Ga2SeS (#187) | PET-OMat-S+D3(BJ) (machine-learned potential) | volume of the conventional unit cell 183.3 Å³ | number of formula units Z 2
Zn3TlPTe3 (#160) | r²SCAN+rVV10 | volume of the conventional unit cell (hexagonal axes) 667.4 Å³ | number of atoms in the cell 24
NbP2 (#12) | DFT-r2SCAN | volume of the conventional unit cell 193.1 Å³ | number of formula units Z 4
Pd2MgCaO6 (#38) | DFT-PBEsol | volume of the conventional unit cell (20 atoms) 209.8 Å³ | volume per atom 10.49 Å³
BaB2P4 (#5) | r²SCAN+rVV10 | volume of the conventional unit cell 276.2 Å³ | number of formula units Z 2
α-cristobalite SiO2 (#92) | rigid-ion Morse (force field) | volume of the conventional unit cell (Z = 4) 159.2 Å³
Mg2Si (Fm-3m) | DFT-r2SCAN | volume of the conventional unit cell (12 atoms) 253.4 Å³
PdTmGe (#62) | DFT-PBE | volume of the conventional unit cell 229.8 Å³ | number of formula units Z 4
ZnTiN2 (Pna21) | DFT-HSE06 | volume of the conventional unit cell 191.8 Å³ | number of atoms in the cell 16 | volume per atom 11.99 Å³
In3Au4Sb (#69) | DFT-PBEsol | volume of the conventional unit cell (Z = 4) 714.1 Å³ | volume per atom 22.32 Å³
ZnIr3V2 (#123) | r²SCAN+SOC | volume of the conventional unit cell (Z = 1) 82.09 Å³
Mg3Se2Te (#44) | DFT-PBEsol | volume of the conventional unit cell 340.4 Å³ | number of atoms in the cell 12
Ga4Pd3Ca2 (#69) | DFT-r2SCAN | volume of the conventional unit cell 681.8 Å³ | number of formula units Z 4
Al4AuNi7 (#6) | DFT-r2SCAN | volume of the conventional unit cell (Z = 1) 142.5 Å³ | volume per atom 11.88 Å³
Al4N3Sb (#25) | PET-MAD-S 1.6 (machine-learned potential) | volume of the conventional unit cell (Z = 1) 106.5 Å³
WMoSSe3 (P3m1) | PBE+D3(BJ) | volume of the conventional unit cell (6 atoms) 114.9 Å³
Ti2LiSn (Cmmm) | DFT-PBEsol | volume of the conventional unit cell (8 atoms) 134.0 Å³
Hg2KCs3F9 (#164) | r²SCAN+rVV10 | volume of the conventional unit cell 292.5 Å³ | number of formula units Z 1
NbBr5 (#2) | MS2 | volume of the conventional unit cell (Z = 2) 418.1 Å³
In3Al2As5 (C2/m) | PET-OMat-S (machine-learned potential) | volume of the conventional unit cell 434.9 Å³ | number of atoms in the cell 20
Ga3InPSb3 (#160) | PET-OMAD-S (machine-learned potential) | volume of the conventional unit cell (hexagonal axes) 662.7 Å³ | number of atoms in the cell 24
Dy2MnIr5B2 (P4/mbm) | DFT-PBE | volume of the conventional unit cell (20 atoms) 291.6 Å³
PtGe23N32 (#166) | r²SCANh | volume of the conventional unit cell (hexagonal axes) 1656 Å³ | number of formula units Z 3
HfPbSe3 (#62) | r²SCAN+rVV10 | volume of the conventional unit cell 534.4 Å³ | number of formula units Z 4